DFT results

| Crystal | Symmetry | Theory | Unit cell volume (Z = 1) [Å³] |
|---|---|---|---|
| TiW | P4/mmm | DFT (PBEsol) | 31.02 |